{"compound": "Y8GeSi3Se4", "space_group": "R-3m", "method": "r2SCAN meta-GGA", "4d orbital population per Y atom (occupied states)": 2.0, "occupied Y 4d band centre relative to E_F [eV]": -2.51, "4s orbital population per Ge atom (occupied states)": 1.4, "occupied Ge 4s band centre relative to E_F [eV]": -7.82, "4p orbital population per Ge atom (occupied states)": 3.3, "occupied Ge 4p band centre relative to E_F [eV]": -1.31}
{"compound": "monoclinic SrFe(PO4)F2", "space_group": "P2_1/c", "method": "r2SCAN+U", "3d orbital population per Fe atom (occupied states)": 5.6, "occupied Fe 3d band centre relative to the VBM [eV]": -6.10, "3p orbital population per P atom (occupied states)": 1.0, "occupied P 3p band centre relative to the VBM [eV]": -4.89, "2p orbital population per O atom (occupied states)": 5.1, "occupied O 2p band centre relative to the VBM [eV]": -2.67}